Cu(AsF6)2 (P-1)
functional: r²SCAN+rVV10
theoretical monolayer band gap: 1.37 eV
theoretical lowest single-layer direct bandgap: 1.37 eV

MoO3 (Cmcm)
functional: HSE06
theoretical monolayer band gap: 1.12 eV

In2Se3 (P-3m1)
functional: HSE06
theoretical monolayer band gap: 1.10 eV

NaSbAt4 (C2/m)
functional: HSE06
theoretical monolayer band gap: 1.97 eV

MnGe2Te4 (R-3m)
functional: r²SCAN+rVV10
theoretical monolayer band gap: 0.00 eV

GdAt2Cl (C2/m)
functional: r²SCAN+rVV10
theoretical monolayer band gap: 2.41 eV
theoretical Eg (monolayer, with SOC): 1.78 eV

ZrSeSBr2 (P-1)
functional: HSE06
theoretical monolayer band gap: 2.49 eV

Ca2IrB (R3m)
functional: r²SCAN+rVV10
theoretical monolayer band gap: 0.00 eV